DFT results

Ag2CuZnCl6 (#1); DFT-HSE06; largest absolute integrated magnetization in any Cu atomic sphere 0.64 μB
Sr2La2O5 (#166); DFT-r2SCAN; magnetization M 0.00 μB per atom